Calculations on Sc3CoSn3 (C2/m, monoclinic) with r2SCAN yield a density of states at the Fermi level with spin-orbit coupling of 0.63 per eV per atom. With r2SCAN, we obtain for Rh2TiSb (I4/mmm, tetragonal) a density of states at the Fermi level with spin-orbit coupling of 0.52 per eV per atom. With r2SCAN, we obtain for TaNb2Au (P4mm, tetragonal) a density of states at the Fermi level with spin-orbit coupling of 0.83 per eV per atom. Calculations on Eu3Pd2Sn2 (Pbcm, orthorhombic) with r2SCAN yield a density of states at the Fermi level with spin-orbit coupling of 1.18 per eV per atom. With r2SCAN, we obtain for CaCu6Au6 (Immm, orthorhombic) a density of states at the Fermi level with spin-orbit coupling of 0.29 per eV per atom. Calculations on Rb3PaPu2S6 (C2/m, monoclinic) with r2SCAN+rVV10 yield a density of states at the Fermi level with spin-orbit coupling of 0.65 per eV per atom. Calculations on Ba2PdPt (P21/m, monoclinic) with r2SCAN yield a density of states at the Fermi level with spin-orbit coupling of 0.13 per eV per atom. Calculations on AgTa4S8 (P63/mmc, hexagonal) with r2SCAN yield a density of states at the Fermi level with spin-orbit coupling of 0.41 per eV per atom. With r2SCAN, we obtain for Pd2AuIn (P4/mmm) a density of states at the Fermi level with spin-orbit coupling of 0.19 per eV per atom. Calculations on Nb6PtCu (Pm-3, cubic) with r2SCAN yield a density of states at the Fermi level with spin-orbit coupling of 1.18 per eV per atom and a spin-orbit-corrected cohesive energy E_coh of 6.11 eV atom⁻¹. Calculations on Fe2P-type Pt2Ge (P-62m) with r2SCAN yield a density of states at the Fermi level with spin-orbit coupling of 0.20 per eV per atom. Calculations on Tl3Bi2MnSe6 (C2/m) with r2SCAN+rVV10 yield a density of states at the Fermi level with spin-orbit coupling of 0.32 per eV per atom. Calculations on Ta3Te4Se2 (P3m1) with r2SCAN+rVV10 yield a density of states at the Fermi level with spin-orbit coupling of 0.70 per eV per atom. Calculations on La4Pt9Al24 (P-1, triclinic) with r2SCAN yield a density of states at the Fermi level with spin-orbit coupling of 0.19 per eV per atom and a spin-orbit-corrected cohesive energy E_coh of 4.96 eV atom⁻¹. With r2SCAN, we obtain for CaPt2AlGe (P4/nmm, tetragonal) a density of states at the Fermi level with spin-orbit coupling of 0.56 per eV per atom. With r2SCAN, we obtain for PuCu2 (Imma, orthorhombic) a density of states at the Fermi level with spin-orbit coupling of 0.84 per eV per atom. With r2SCAN, we obtain for W2NiB2 (P4/mbm, tetragonal) a density of states at the Fermi level with spin-orbit coupling of 0.35 per eV per atom and a spin-orbit-corrected cohesive energy E_coh of 6.78 eV atom⁻¹. Calculations on La2Sn5Ge (I4mm, tetragonal) with r2SCAN yield a density of states at the Fermi level with spin-orbit coupling of 0.39 per eV per atom. With r2SCAN, we obtain for Y3PtIn5 (P-62m, hexagonal) a density of states at the Fermi level with spin-orbit coupling of 0.27 per eV per atom. With r2SCAN, we obtain for Zr3Te (P21/m, monoclinic) a density of states at the Fermi level with spin-orbit coupling of 0.78 per eV per atom. With r2SCAN, we obtain for CuMnHfS4 (Imma) a density of states at the Fermi level with spin-orbit coupling of 0.08 per eV per atom and a spin-orbit-corrected cohesive energy E_coh of 4.73 eV atom⁻¹. With r2SCAN, we obtain for Zr3NiRhPtAl3 (P-6, hexagonal) a density of states at the Fermi level with spin-orbit coupling of 0.41 per eV per atom and a spin-orbit-corrected cohesive energy E_coh of 5.64 eV atom⁻¹. Calculations on Cu2PtO4 (C2/m, monoclinic) with r2SCAN yield a density of states at the Fermi level with spin-orbit coupling of 0.21 per eV per atom and a spin-orbit-corrected cohesive energy E_coh of 4.09 eV atom⁻¹. With r2SCAN+U, we obtain for Sr2TiTaO6 (P4/mmm, tetragonal) a density of states at the Fermi level with spin-orbit coupling of 0.13 per eV per atom. With r2SCAN, we obtain for La2Ni3AuGe4 (P-4m2, tetragonal) a density of states at the Fermi level with spin-orbit coupling of 0.51 per eV per atom. With r2SCAN, we obtain for Y5AgAu2 (I4/mcm) a density of states at the Fermi level with spin-orbit coupling of 0.95 per eV per atom. With r2SCAN+rVV10, we obtain for CaInSnBi (Pmmm, orthorhombic) a density of states at the Fermi level with spin-orbit coupling of 0.46 per eV per atom. With r2SCAN, we obtain for PbHgHF6 (P1, triclinic) a density of states at the Fermi level with spin-orbit coupling of 0.13 per eV per atom. Calculations on Ca2ScAu2 (P4/mbm) with r2SCAN yield a density of states at the Fermi level with spin-orbit coupling of 0.63 per eV per atom. Calculations on LaNiPtGa2 (P4/nmm, tetragonal) with r2SCAN yield a density of states at the Fermi level with spin-orbit coupling of 0.56 per eV per atom. With r2SCAN, we obtain for BaInGa2Sn (Imm2) a density of states at the Fermi level with spin-orbit coupling of 0.23 per eV per atom. With r2SCAN, we obtain for Hf2Co2Ga (Immm, orthorhombic) a density of states at the Fermi level with spin-orbit coupling of 0.59 per eV per atom.